When BiAlO<sub>3</sub>(11-20) [R3c] grown on AlSb(110) [F-43m] is calculated with r2SCAN+rVV10, the minimum atom–atom distance between film and substrate is 1.76 angstrom.
We ran r2SCAN+rVV10 on TiN(100) [Fm-3m] grown on BaSb<sub>2</sub>O<sub>6</sub>(11-20) [P-31m] and found that its minimum atom–atom distance between film and substrate is 1.72 angstrom and its potential step due to the interface dipole is -2.10 eV.
We ran r2SCAN+rVV10 on Ta<sub>4</sub>AlC<sub>3</sub>(0001) [P6<sub>3</sub>/mmc] grown on CaGeN<sub>2</sub>(101) [I-42d] and found that its minimum atom–atom distance between film and substrate is 2.06 angstrom and its potential step due to the interface dipole is 3.27 eV.
We ran r2SCAN+rVV10 on YGe(111) [Cmcm] grown on Na<sub>2</sub>HgO<sub>2</sub>(001) [I4/mmm] and found that its minimum atom–atom distance between film and substrate is 2.21 angstrom and its potential step due to the interface dipole is 1.98 eV.